DFT results

Crystal & Symmetry & Functional & Remark & Formation energy [eV per atom] & experimental value \\
\hline
Cl$_2$Cu$_2$O$_4$Sr$_3$ & I4/mmm & r2SCAN meta-GGA & - & -2.2 & - \\
Bi$_8$Ni$_3$Sr$_4$ & P-4m2 & r²SCAN+rVV10 & - & -0.5 & - \\
phenacite-type Li$_2$O$_4$W & - & PBE0 & - & -2.3 & formation enthalpy = -1604 kJ/mol (trigonal) \\
Au$_4$ScSi$_2$ & Cmmm & r2SCAN meta-GGA & - & -0.3 & - \\
NiPtRu$_2$ & Pmmm & HSE06 hybrid DFT & doubtful: it includes the strain energy of another functional's geometry & 0.2 & - \\
Fe$_2$MnSi & P4/mmm & r2SCAN meta-GGA & - & -0.2 & - \\
beta-Ag$_2$MoO$_4$ & - & vdW-DF-cx & - & -1.2 & formation enthalpy = -1.245 eV/atom (298.15 K) \\
BiSSbTe$_2$ & P2/m & r²SCAN+D3(BJ) & - & -0.3 & - \\
CdLa$_2$O$_{12}$PdPtSm$_2$Zn & P-1 & HSEsol & - & -2.3 & - \\
LuOsH6 & R-3m & DFT (PBEsol) & - & -0.2 & - \\
SrCoPd & P21/m & r2SCAN meta-GGA & - & -0.3 & - \\
K$_3$O$_7$Si$_2$V & Cmcm & r²SCAN+U & - & -2.7 & - \\